Computed values

[PBEsol] MgO (Fm-3m), +2.25% shear strain between [001] and [110]: Hill-averaged shear modulus GH = 124.7 GPa, Young's modulus (Voigt–Reuss–Hill average) = 296.0 GPa, strain energy = 2.129 meV atom⁻¹, shear stress = 3.244 GPa, polycrystalline Poisson's ratio ν (Hill average) = 0.187 [observed: MgO (periclase, Fm-3m): shear modulus = 131 GPa (298 K, VRH aggregate from single-crystal moduli); unstrained MgO (cubic, Fm-3m): Young's modulus = 320 GPa; unstrained MgO (rock salt, Fm-3m): Poisson's ratio = 0.18 (293 K)]
[HSE06] strontium diazide (Fddd): calculated minimum direct band gap = 5.04 eV
[PBEsol+U+V] LiCoVO4 (Imma), element: Co: mean linear-response U = 7.95 eV, mean linear-response V (metal–ligand) = 1.01 eV, d-state share of the valence band edge calculated with PBEsol+U+V = 14 %
[r²SCAN] fluorite-type PtSn2 (Fm-3m), -1.5% uniaxial strain along [111]: DOS within ~0.2 eV of EF = 0.316 states/eV per atom, average electron speed at the Fermi level = 9.232 10⁵ m/s, free-carrier plasma energy averaged over all directions = 5.886 eV, in-plane Drude plasma frequency = 5.922 eV, c-axis Drude plasma frequency = 5.815 eV, ρ × λ (directional average) = 14.63 10⁻¹⁶ Ω m²
[HSE06] CsBaLa3Sb2TeSeS (R3m): net magnetization = 0.0 μB/atom
[r2SCAN+rVV10] LaCuBi2 (I4/mmm): net magnetization = 0.0 μB/atom
[r²SCAN] Mg2BeN2 (Ibam): formation energy = -0.9 eV atom⁻¹
[r²SCAN] Ba3Pt3F16 (P-1): atomic volume = 15 Å³ per atom